1. Zr5Te8 (C2/m): r²SCAN+rVV10 elastic constant (C44) 30.5 GPa, elastic constant (C55) 38.2 GPa, elastic constant (C66) 39.0 GPa, elastic constant (C15) -0.6 GPa, elastic constant (C25) -7.0 GPa, elastic constant (C35) 4.4 GPa
2. InSnF$_{3}$ (Cm): r²SCAN+rVV10 elastic constant (C46) -7.8 GPa
3. Mg$_{2}$InWO$_{6}$ (P1): r²SCAN+U elastic constant (C44) 80.3 GPa, elastic constant (C55) 75.7 GPa, elastic constant (C66) 85.3 GPa, elastic constant (C14) 7.6 GPa, elastic constant (C15) -7.4 GPa, elastic constant (C16) 7.2 GPa
4. ZrNI (R-3m): r²SCAN+rVV10 elastic constant (C11) 163 GPa, elastic constant (C12) 59.3 GPa, elastic constant (C13) 13.7 GPa, elastic constant (C33) 51.8 GPa, elastic constant (C44) 10.4 GPa, elastic constant (C14) 2.3 GPa
5. InAlMoO$_{6}$ (P4$_{2}$nm): DFT-r2SCAN elastic constant (C11) 282 GPa, elastic constant (C12) 185 GPa, elastic constant (C13) 138 GPa, elastic constant (C33) 422 GPa, elastic constant (C44) 84.8 GPa, elastic constant (C66) 188 GPa
6. MgP4O6Cl10 (P-1): r²SCAN+rVV10 elastic constant (C24) -1.7 GPa, elastic constant (C25) -0.3 GPa, elastic constant (C26) -1.2 GPa, elastic constant (C34) -0.3 GPa, elastic constant (C35) 0.5 GPa, elastic constant (C36) 1.4 GPa
7. Ba$_{4}$LaZr$_{3}$O$_{12}$ (Im-3m): DFT-r2SCAN elastic constant (C11) 256 GPa, elastic constant (C12) 66.2 GPa, elastic constant (C44) 62.4 GPa
8. SrLa$_{4}$Pt$_{4}$ (I4/m): DFT-r2SCAN elastic constant (C11) 78.6 GPa, elastic constant (C12) 31.8 GPa, elastic constant (C13) 33.0 GPa, elastic constant (C33) 113 GPa, elastic constant (C44) 16.2 GPa, elastic constant (C66) 20.2 GPa
9. CuV$_{6}$O$_{15}$ (P1): r²SCAN+U elastic constant (C11) 226 GPa, elastic constant (C12) 58.4 GPa, elastic constant (C13) 77.6 GPa, elastic constant (C22) 104 GPa, elastic constant (C23) 47.5 GPa, elastic constant (C33) 169 GPa
10. La$_{2}$NiPd (P2$_{1}$/m): DFT-r2SCAN elastic constant (C11) 75.2 GPa, elastic constant (C12) 63.4 GPa, elastic constant (C13) 52.8 GPa, elastic constant (C22) 80.6 GPa, elastic constant (C23) 54.4 GPa, elastic constant (C33) 86.5 GPa
11. Mg$_{8}$Pd$_{2}$Ag (C2/m): DFT-r2SCAN elastic constant (C11) 98.5 GPa, elastic constant (C12) 35.8 GPa, elastic constant (C13) 25.8 GPa, elastic constant (C22) 105 GPa, elastic constant (C23) 39.0 GPa, elastic constant (C33) 126 GPa
12. BaCu$_{2}$P$_{2}$S$_{6}$ (P-1): DFT-r2SCAN elastic constant (C11) 58.3 GPa, elastic constant (C12) 19.3 GPa, elastic constant (C13) 17.5 GPa, elastic constant (C22) 74.1 GPa, elastic constant (C23) 38.3 GPa, elastic constant (C33) 68.3 GPa
13. HfTiP (P-62m): DFT-r2SCAN elastic constant (C11) 294 GPa, elastic constant (C12) 104 GPa, elastic constant (C13) 110 GPa, elastic constant (C33) 289 GPa, elastic constant (C44) 123 GPa
14. YMgPd4Sn2 (R-3m): DFT-r2SCAN elastic constant (C11) 189 GPa, elastic constant (C12) 95.0 GPa, elastic constant (C13) 89.8 GPa, elastic constant (C33) 126 GPa, elastic constant (C44) 33.5 GPa, elastic constant (C14) -15.6 GPa
15. Cu$_{3}$GeO$_{4}$ (Cm): DFT-r2SCAN elastic constant (C46) -9.4 GPa
16. MnCuAu$_{4}$ (C2/m): DFT-r2SCAN elastic constant (C46) -3.4 GPa